DFT results

We ran DFT-HSE06 on a randomly mixed alloy of Cu2ZnSi0.125Ge0.875S4 (space group Pmn21) and found that its energy gap Eg from the VBM to the CB valley at k ≈ (0, 0, 0.4) is 2.13 eV and its energy gap Eg from the VBM to the CB valley at k ≈ (0, 0.5, 0.34) is 2.29 eV.